compound & symmetry & method & result \\
\hline
Ta₄Ni₂O & Fd3̄m & DFT-r2SCAN & cell volume V (Z = 16) 1538 Å³ \\
TaAgCo2 & P4/mmm & DFT-PBEsol & cell volume V (Z = 1) 54.06 Å³ \\
NiAu₂Sn₂ & P6̄m2 & r2SCAN-L & cell volume V 98.36 Å³; number of atoms in the cell 5 \\
PtAg & R-3m & PET-OMat-S (machine-learned potential) & cell volume V (hexagonal axes, Z = 6) 196.9 Å³; volume per atom 16.41 Å³ \\
Nb₂NiC₂ & P4/mbm & DFT-PBE & cell volume V (Z = 2) 108.2 Å³; volume per atom 10.82 Å³ \\
beta-mercury sulfide & - & DFT-PBEsol & cell volume V (Z = 4) 204.2 Å³; volume per atom 25.53 Å³ \\
Ta₂GaSe₂ & R3̄m & r2SCAN+D3(BJ) & cell volume V (hexagonal axes, 15 atoms) 291.8 Å³ \\
CaBC7 & P-6m2 & DFT-PBEsol & cell volume V (Z = 1) 96.84 Å³ \\